DFT results

Au2 In1 Mg8 in Imm2 was studied in r2SCAN meta-GGA, where its electrons per atom (filled shells, Au 5d) equals 9.8, its band centre from the Fermi level (filled shells, Au 5d) equals -5.22 eV, its electrons per atom (filled shells, In 5s) equals 1.7, its band centre from the Fermi level (filled shells, In 5s) equals -6.08 eV, its electrons per atom (filled shells, In 5p) equals 4.0 and its band centre from the Fermi level (filled shells, In 5p) equals -2.55 eV.

Within r2SCAN meta-GGA, O4 Sn1 Sr3 in I-43m is found to have a density of 5.36 g/cm³, an energy above competing phases of 55 meV/atom and a cohesive energy of 5.07 eV/atom.

Within r2SCAN+rVV10, Pd2 Rh1 Se6 in C2/m is found to have an electrons per atom (filled shells, Pd 4d) of 8.7, a band centre from the Fermi level (filled shells, Pd 4d) of -3.96 eV, an electrons per atom (filled shells, Rh 4d) of 7.9, a band centre from the Fermi level (filled shells, Rh 4d) of -2.63 eV, an electrons per atom (filled shells, Se 4p) of 4.2 and a band centre from the Fermi level (filled shells, Se 4p) of -3.29 eV.

Within HSE06 hybrid DFT, Bi1 O10 V5 in C2/m is found to have a calculated band gap of 0.95 eV.

Within r2SCAN meta-GGA, Ga3 La1 Mg9 in C2/m is found to have an electrons outside the atoms per formula unit of 0.87.

Hole transport in ordered MgSe0.2S0.8 in I4/mmm was studied in r2SCAN + spin-orbit coupling, where its Seebeck coefficient at 300 K (doping 1e+18 per cm³) equals 588 μV/K, its Seebeck coefficient at 300 K (doping 1e+19 per cm³) equals 392 μV/K, its Seebeck coefficient at 300 K (doping 1e+20 per cm³) equals 210 μV/K and its Seebeck coefficient at 300 K (doping 1e+21 per cm³) equals 79 μV/K.

Cd2 Fe3 Ti1 in P4/mmm (lattice parameters set to TiFe3Al2 values) was studied in r2SCAN meta-GGA (remark: doubtful), where its density of states within about 0.2 eV of the Fermi level equals 0.591 states/eV per atom, its spin polarisation near the Fermi level equals -31.28 % and its largest spin moment on one atom equals 2.629 μB.

Within r2SCAN+U, K3Np(PO4)2 in P21/m is found to have an other spins edge below the valence band top of 2.43 eV and an other spins edge above the conduction band bottom of 0.59 eV.

C5H6N2NiO6 in P-1 was studied in r2SCAN+U+rVV10, where its gap slope with pressure equals -68.4 meV/GPa, its calculated gap slope with log volume equals 1.70 eV, its calculated least direct gap slope with log volume equals 1.60 eV, its log moment slope with log volume equals -0.02 and its hydrostatic bulk modulus equals 24.8 GPa.

Ba1 P2 S8 U1 in P42/mbc was studied in r2SCAN+rVV10, where its calculated band gap equals 0.82 eV.

Nb2Te3S in P3m1 was studied in r2SCAN+rVV10, where its plasma frequency equals 1.42 eV, its rms Fermi velocity equals 2.03 ×10⁵ m/s, its resistivity times mean free path equals 57.7 ×10⁻¹⁶ Ω m², its lowest plasma frequency equals 0.40 eV, its highest plasma frequency equals 1.71 eV and its resistivity times mean free path along best axis equals 40.2 ×10⁻¹⁶ Ω m².

Within r2SCAN+rVV10 with HSE06 band edges, Fm-3m SrF2(110) on R-3c RhF3(10-14) is found to have a valence offset (film less substrate) of -1.99 eV and a conduction offset (film less substrate) of 3.88 eV.

Electrons in BiIn2GaS6 in P21/m was studied in r2SCAN + spin-orbit coupling, where its Seebeck coefficient at 900 K (doping 1e+18 per cm³) equals -661 μV/K, its Seebeck coefficient at 900 K (doping 1e+19 per cm³) equals -463 μV/K, its Seebeck coefficient at 900 K (doping 1e+20 per cm³) equals -269 μV/K and its Seebeck coefficient at 900 K (doping 1e+21 per cm³) equals -104 μV/K.

Within r2SCAN+rVV10, Ba1 Hg1 Se2 in Pmc21 is found to have a formation energy of -1.36 eV per atom.

B2 Sc2 Se1 in P-6m2 (spin-orbit: if heavy) was studied in r2SCAN meta-GGA, where its resistivity at 300 K of a square wire 8 nm wide in r2SCAN, with any correction for spin-orbit coupling equals 24.5 μΩ cm.

Sc6 Se5 Si1 in C2/m was studied in r2SCAN meta-GGA, where its interband ε2 (0.5 eV) equals 56, its interband ε2 (0.75 eV) equals 26, its interband ε2 (1 eV) equals 8.8, its interband ε2 (1.25 eV) equals 4.9, its interband ε2 (1.5 eV) equals 3.6 and its interband ε2 (2 eV) equals 4.1.